compound & space group & theory & remark & result \\
\hline
AlGa$_{2}$InAs$_{4}$ & Pm & PET-OMAD-S (machine-learned potential) & - & cell volume 193.0 Å³; number of formula units Z 1 \\
Sn$_{2}$Mg$_{2}$As$_{3}$ & R3m & SevenNet-l3i5 (machine-learned potential) & - & unit cell volume (hexagonal axes) 502.2 Å³; number of atoms in the cell 21 \\
Ni$_{3}$Sb & P6$_{3}$/mmc & mBEEF & - & cell volume V 99.00 Å³; number of formula units Z 2 \\
C12H9BrClN3O4 & P-1 & r2SCAN+rVV10 & - & unit-cell volume (60 atoms) 663.6 Å³; volume per atom 11.06 Å³ \\
HfS & P6$_{3}$mc & DFT-r2SCAN & - & unit cell volume (4 atoms) 83.25 Å³ \\
VNi & P4/nmm & HSE03 & - & unit-cell volume (Z = 2) 46.79 Å³ \\
Al$_{3}$W$_{3}$Nb$_{2}$TaTi$_{3}$ & Imm2 & DFT-r2SCAN & - & conventional cell volume 393.4 Å³; number of formula units Z 2 \\
PdLaAs$_{2}$ & R$\bar{3}$m & PET-MAD-S 1.6 (machine-learned potential) & doubtful: it relaxed to a cell whose proportions differ from the given one's by over 8% & cell volume (hexagonal axes, 12 atoms) 255.2 Å³; volume per atom 21.26 Å³ \\
MoIrCo$_{2}$O$_{8}$ & C2/m & PBE+U & - & volume of the unit cell (48 atoms) 607.7 Å³ \\
Pd$_{4}$Fe & P4/mmm & DFT-r2SCAN & - & unit cell volume 290.0 Å³; number of formula units Z 4; volume per atom 14.50 Å³ \\
SnHgAg$_{2}$ & F$\bar{4}$3m & DFT-PBEsol & - & cell volume V (Z = 4) 323.6 Å³; volume per atom 20.23 Å³ \\
Li3Ga4 & P-4m2 & DFT-r2SCAN & - & cell volume V 111.6 Å³; number of atoms in the cell 7; volume per atom 15.95 Å³ \\
Sn2TaNbSe4 & P-6m2 & DFT-r2SCAN & - & cell volume V 189.4 Å³; number of formula units Z 1 \\
ZrHfSnBaO$_{6}$ & I$\bar{4}$ & DFT-r2SCAN & - & unit-cell volume (Z = 2) 283.7 Å³; volume per atom 14.18 Å³ \\
ZnNiLu$_{2}$ & Fm$\bar{3}$m & DFT-r2SCAN & - & unit cell volume 304.5 Å³; number of atoms in the cell 16 \\
InCd$_{2}$LiTe$_{4}$ & I$\bar{4}$2m & DFT-HSE06 & - & unit-cell volume 551.5 Å³; number of atoms in the cell 16 \\